PBEsol gives CaMoO3 in Pnma (wavelength: 633, thickness: 10) a minimum plasma frequency over polarization directions of 3.68 eV, a ratio of the second-largest to the largest principal plasma energy of 0.97, a width of the transparency window above the lowest plasmon of 1.24 eV, a reflectance R at λ = 633 nm of 77 %, a −ε_1/ε_2 at 633 nm of 3.55 and a L* of 67. PBEsol predicts that Zr2HfC in P63/mmc has a lowest optical phonon frequency at Γ (imaginary shown as negative) of 45.00 1/cm, a basal-plane ρ_e-ph at 300 K of 27.06 uOhm cm, a 300 K lattice-scattering resistivity along c of 27.41 uOhm cm, an EPC constant λ of 0.317 and an average distance an electron travels between collisions at 300 K of 8.134 nm. HSE03 predicts that cuprite Cu2O (+1.5% uniaxial strain along [001], other dimensions held) has a theoretical band gap of 1.8 eV. Measurements on unstrained Cu2O (cuprite, Pn-3m) find a band gap of 2.0 eV. r2SCAN predicts that Co6IrPd in P-6m2 has a largest local moment of 2.03 μ_B, a J_s of 1.52 T, a magnitude of the spin polarization at the Fermi level of 65 % and an energy gain of the FM state over the most stable alternative spin configuration of 61 meV per magnetic atom.